With SevenNet-0 (machine-learned potential), we obtain for NaAgCl<sub>2</sub> (space group P4/mmm) a cell volume V (4 atoms) of 89.71 Å³.
Calculations on MgSiP2 (space group Cm) with TM yield a cell volume (16 atoms) of 329.9 Å³.
With DFT-r2SCAN, we obtain for BaCo<sub>4</sub>N<sub>2</sub> (space group P-1) a conventional cell volume of 597.7 Å³ and a number of atoms in the cell of 42.
Calculations on FeScO<sub>2</sub>(OH)<sub>2</sub> (space group Cc) with r2SCAN+U yield a conventional cell volume of 285.4 Å³ and a number of formula units Z of 4.
Calculations on MnFe2Ni3 (space group Pmmm) with DFT-PBEsol yield a cell volume of 64.08 Å³ and a number of atoms in the cell of 6.
With HSE06+D3, we obtain for C<sub>10</sub>H<sub>8</sub>BrNO<sub>2</sub>S (space group P-1) a unit cell volume (46 atoms) of 550.3 Å³.
Calculations on rutile-type ruthenia with MACE-MPA-0 (machine-learned potential) yield a conventional cell volume (Z = 2) of 65.83 Å³.
Calculations on HfSnO<sub>4</sub> (space group P-4m2) with SevenNet-0 (machine-learned potential) yield a cell volume V of 69.99 Å³ and a number of atoms in the cell of 6.
With PBEsol+D3(BJ), we obtain for C<sub>2</sub>H<sub>3</sub>P (space group Cmc2<sub>1</sub>) a unit-cell volume (Z = 4) of 274.3 Å³.
Calculations on Cs<sub>2</sub>Cr<sub>3</sub>SbTe<sub>2</sub> (space group Amm2) with DFT-r2SCAN yield a cell volume V (Z = 4) of 1064 Å³.
Calculations on Li<sub>2</sub>PdSb (space group Fm-3m) with DFT-r2SCAN yield a unit cell volume (16 atoms) of 248.5 Å³.
With r2SCAN+rVV10, we obtain for ScCoNi3As4 (space group R3m) a volume of the conventional unit cell (hexagonal axes) of 2843 Å³, a number of formula units Z of 21 and a volume per atom of 15.04 Å³.
Calculations on MgZnO<sub>2</sub> (space group R-3m) with PET-OMat-S (machine-learned potential) yield a volume of the conventional unit cell (hexagonal axes) of 238.3 Å³ and a number of atoms in the cell of 24.
Calculations on MoMn<sub>2</sub>Pt (space group P4/mmm) with TM (remark: doubtful: it relaxed to a cell whose proportions differ from the given one's by over 8%) yield a unit-cell volume (Z = 1) of 54.86 Å³.
With r2SCAN+rVV10, we obtain for NiTiNbSe<sub>6</sub> (space group P3m1) a cell volume V of 188.6 Å³ and a number of formula units Z of 1.
With DFT-r2SCAN, we obtain for Co<sub>2</sub>Pd<sub>2</sub>Pt<sub>3</sub> (space group C2/m) a unit cell volume of 198.2 Å³ and a number of atoms in the cell of 14.